First-principles data

- alpha′-Ga₂S₃ (Cc, No. 9), valence-band holes: r2SCAN + SOC S (300 K, doping 1e+18 cm⁻³) 617 μV/K, S (300 K, doping 1e+19 cm⁻³) 419 μV/K, S (300 K, doping 1e+20 cm⁻³) 227 μV/K, S (300 K, doping 1e+21 cm⁻³) 77 μV/K
- CoNiSi₄ (R3̄m, No. 166): r2SCAN meta-GGA root-mean-square displacement of Co along one axis at 0 K 0.036 Å, root-mean-square displacement of Ni along one axis at 0 K 0.038 Å, root-mean-square displacement of Si along one axis at 0 K 0.045 Å
- Pb₅CdSeTe₅ (P3m1, No. 156): HSE06 hybrid DFT formation energy -0.5 eV/atom
- Ta₃Ru₄Zn (Pmmm, No. 47): r2SCAN meta-GGA electronic density of states at the Fermi level N(E_F) 0.36 per eV per atom
- Pr₂TaNbO₈ (C2, No. 5): HSE06 hybrid DFT cell volume per atom 14 Å^3/atom
- R3̄ CrCl₃ (0001) covered by Fm3̄m GeTe (100): r2SCAN+rVV10 with HSE06 band edges barrier height for holes going from the film to the substrate 3.42 eV, barrier height for electrons going from the substrate to the film -0.214 eV
- Cu₂GaSeS₂ (Cc, No. 9): r2SCAN meta-GGA Cu 3d orbital occupancy per atom 9.6, band center ε_3d − E_F of occupied Cu states -2.19 eV, Ga 4s orbital occupancy per atom 1.0, band center ε_4s − E_F of occupied Ga states -7.93 eV, Ga 4p orbital occupancy per atom 1.7, Se 4p orbital occupancy per atom 4.6
- TmCuSi (P6₃/mmc, No. 194): r2SCAN meta-GGA (remark: without LO-TO splitting) highest Γ-point phonon frequency 349 cm⁻¹
- Mg₂AuSn (P4/mmm, No. 123): DFT (PBEsol) B_0 59 GPa
- C₂₈H₃₆O₂S₄Si₂ (P1̄, No. 2): r2SCAN+rVV10 electron effective mass along the a axis 0.31 m_e, conduction-band effective mass 7° off the ac-plane normal 41 m_e
- In₄TeSe₂S (Cm, No. 8), ε_biax = -4.5% in the (100) plane, all other strains zero: HSE06+D3(BJ) lowest optical phonon frequency at Γ (imaginary shown as negative) 39.85 cm⁻¹
- GaMoO₂ (P2₁/m, No. 11), ISPIN = 1: r2SCAN meta-GGA formation energy -1.6 eV/atom
- Sr₂PtNpO₆ (C2/m, No. 12): r2SCAN meta-GGA density-of-states mass of conduction electrons 4.1 m_e, 300 K effective density of conduction-band states N_C 2.1e+20 cm^-3, gap to the next-higher conduction band in the same spin channel 0.31 eV, m_h* 2.5 m_e, valence band DOS mass 5.0 m_e, effective valence band density of states (300 K) 2.8e+20 cm^-3
- GaAlSb₂ (P4̄m2, No. 115): r2SCAN meta-GGA Fröhlich effective mass for holes 0.35 m_e, Frohlich mass (electron) 0.14 m_e
- La₄CoIr (Cmmm, No. 65): r2SCAN meta-GGA reflectance dip wavelength 430 nm, dip reflectivity R_dip 43 %
- SnS/In2Se3-tet bilayer: r2SCAN+rVV10 with HSE06 band edges (remark: this method failed a lab check: barrier for holes) barrier height for holes going from the bottom layer to the top layer -0.383 eV